Computed values

* ordered Mg0.875Cd0.0625Zn0.0625O (Pmmm, orthorhombic), temperature: 300 K: r²SCAN lattice thermal conductivity 16 W/(m K), isotopically pure lattice thermal conductivity 17 W/(m K), lattice thermal conductivity in 100 nm grains 7.6 W/(m K), lattice thermal diffusivity 5.0 mm²/s, isochoric heat capacity 3.28 MJ/(m³ K), heat capacity weighted anharmonic linewidth percent of frequency 1.3
* Mg2K2Si2O7 (P-31m, trigonal), temperature: 300 K: r²SCAN lattice thermal conductivity 7.0 W/(m K), isotopically pure lattice thermal conductivity 7.1 W/(m K), lattice thermal conductivity in 100 nm grains 5.3 W/(m K), lattice thermal diffusivity 2.7 mm²/s, isochoric heat capacity 2.60 MJ/(m³ K), heat capacity weighted anharmonic linewidth percent of frequency 1.5
* magnesium monosulfide (R3m, rhombohedral), temperature: 600 K: r²SCAN lattice thermal conductivity (a) 14 W/(m K), lattice thermal conductivity (b) 14 W/(m K), lattice thermal conductivity (c) 13 W/(m K)
* Sr2FeNbO6 (P21/c), at 300 K: r2SCAN+U lattice thermal conductivity (a) 3.1 W/(m K), lattice thermal conductivity (b) 3.4 W/(m K), lattice thermal conductivity (c) 2.9 W/(m K)
* SrBi3CuS6 (Pmc21), at 300 K: r²SCAN lattice thermal conductivity 0.88 W/(m K), isotopically pure lattice thermal conductivity 0.89 W/(m K), lattice thermal conductivity in 100 nm grains 0.75 W/(m K), lattice thermal diffusivity 0.54 mm²/s, isochoric heat capacity 1.63 MJ/(m³ K), heat capacity weighted anharmonic linewidth percent of frequency 7.6
* CuDy3SiS7 (P63, hexagonal), temperature: 300 K: r²SCAN lattice thermal conductivity 2.1 W/(m K), isotopically pure lattice thermal conductivity 2.1 W/(m K), lattice thermal conductivity in 100 nm grains 1.4 W/(m K), lattice thermal diffusivity 1.1 mm²/s, isochoric heat capacity 1.85 MJ/(m³ K), heat capacity weighted anharmonic linewidth percent of frequency 1.7
* orthorhombic samarium orthochromite, temperature: 600 K: r2SCAN+U lattice thermal conductivity (a) 4.3 W/(m K), lattice thermal conductivity (b) 4.6 W/(m K), lattice thermal conductivity (c) 4.6 W/(m K)
* ordered Y2Te0.5Se2.5 (C2/m, monoclinic), temperature: 300 K: r2SCAN+rVV10 lattice thermal conductivity 3.1 W/(m K), isotopically pure lattice thermal conductivity 3.1 W/(m K), lattice thermal conductivity in 100 nm grains 2.3 W/(m K), lattice thermal diffusivity 2.3 mm²/s, isochoric heat capacity 1.34 MJ/(m³ K), heat capacity weighted anharmonic linewidth percent of frequency 1.4